DFT results

At the the study of adsorption in HSE06 (starting from r2SCAN's structures) level, the (111) surface of Hf2CuAs (space group P21/m) shows an energy of hydrogen adsorption with the Heyd–Scuseria–Ernzerhof (HSE06) functional of -1.03 eV.
At the r2SCAN with HSE06 band edges level, the P_{As} defect in monoclinic Zn2Si2AsP3 (space group C2, No. 5) (optimal growth conditions for forming the defect) shows a defect formation energy at the valence band maximum (q = 0) of -0.03 eV.
At the DFT-PBEsol level, monoclinic YScTa2Ir4Sb4 (space group Pm, No. 6) shows an effective mass of electrons of 0.62 m_e.
At the DFT-r2SCAN level, cubic TiMn4Sn (space group F-43m, No. 216) (remark: metallic, and in good metals electrons carry most of the heat) shows a bulk modulus divided by modulus of rigidity of 0.91, a P-wave velocity V_P of 4.37 km/s, a transverse wave speed c_T of 2.91 km/s, an average elastic wave velocity v_m of 3.19 km/s, a Debye temperature T_D of 388 K and a κ_ph,min of 0.95 W/(m K).
At the r2SCAN with spin–orbit coupling level, hexagonal Mn4AuGaN2 (space group P-6m2, No. 187) shows a magnetic anisotropy constant K of 1.81 MJ/m³ and an E_MCA of 0.29 meV per magnetic atom.
At the DFT-r2SCAN level, monoclinic Hf5Fe2Cu (space group Cm, No. 8) (remark: the magnetic order is undecided) shows a maximum local magnetic moment of 2.59 Bohr magnetons, a saturation magnetisation μ_0M_s of 0.27 T, an unsigned degree of spin polarisation at E_F of 4 % and an energy change from FM to the most stable non-FM ordering of 0.0 meV per magnetic atom.
At the r2SCAN+rVV10 shifted to the HSE06 gap level, CsRbPtSe2 (space group Imm2) shows a refractive index along the a axis at 589 nm of 2.95, a refractive index along the b axis at 589 nm of 2.53 and a refractive index along the c axis at 589 nm of 2.14.
At the DFT-r2SCAN level, monoclinic Zr2Nb2C3 (space group C2/m, No. 12) shows a mean atomic volume of 13.8 Å^3/atom.
At the DFT-PBEsol level, monoclinic Cd3HgZnSTe4 (space group Cm, No. 8) (remark: doubtful: the gap is so narrow that the bands may be inverted) shows an effective mass of electrons of 0.03 m_e.
At the DFT-r2SCAN level, TlGaSiO4 (space group P31c) shows an effective mass of electrons of 0.81 m_e.
According to r2SCAN+U, tetragonal NiRhTeO6 (space group P42nm, No. 102) has a shear modulus G of 96 GPa and a Young's modulus E of 250 GPa.
At the r2SCAN+U level, tetragonal NiInTeO6 (space group P42nm, No. 102) shows an average on-site harmonic force constant for nickel of 289 N/m, an average on-site harmonic force constant for indium of 289 N/m, an average on-site harmonic force constant for tellurium of 605 N/m and an average on-site harmonic force constant for oxygen of 224 N/m.
At the r2SCAN+rVV10 with HSE06 band edges level, Fm-3m Au(100) on C2/m Al2O3(100) (remark: this method failed a lab check: a barrier's change between two metals on one substrate) shows an E_c − E_F at the interface of 2.87 eV and an E_F − E_v at the interface of 3.77 eV. When Au on Al2O3 (amorphous) is measured, the Schottky barrier for electrons is 4.1 eV (ALD film on (100) Si, not crystallized, internal photoemission).
At the r2SCAN+rVV10 level, a-(Ta2O5)0.632(Bi2O3)0.198(Al2O3)0.057(WO3)0.113 (remark: a learned potential made the glass; this method failed its lab check; its conductivities tend to be low) shows a κ_AF(100 K) of 0.309 W/(m K), a κ_AF(150 K) of 0.418 W/(m K), a κ_AF(200 K) of 0.500 W/(m K), a κ_AF(250 K) of 0.561 W/(m K), a κ_AF(400 K) of 0.667 W/(m K) and a κ_AF(500 K) of 0.702 W/(m K).
At the r2SCAN+rVV10 level, rhombohedral Ga2SnI6 (space group R3, No. 146) shows a mean atomic volume of 39.9 Å^3/atom.
According to DFT-r2SCAN, triclinic HfSn(BO3)2 (space group P-1, No. 2) has a computed band gap of 4.27 eV.